First-principles data

Task: estimate the r2SCAN+rVV10 result for MoCu3Cl9 (space group Cc).
Answer: spin polarisation at Fermi level 100 %

Q: What does r²SCAN give for RhMnGe (space group Ima2)?
A: The spin polarisation at Fermi level is -36 %.

Task: estimate the r²SCAN result for Rh2Cu2Ca5O12 (space group P1).
Answer: spin polarisation at Fermi level 71 %

Q: What does r²SCAN give for Au2CuPd9 (space group P4/mmm)?
A: The spin polarisation at Fermi level is -6 %.

Task: estimate the r²SCAN result for In2ScLa (space group P4/mmm).
Answer: spin polarisation at Fermi level -14 %

Q: What does r2SCAN+rVV10 give for Rb2CoMnS4 (space group Fddd)?
A: The spin polarisation at Fermi level is -100 %.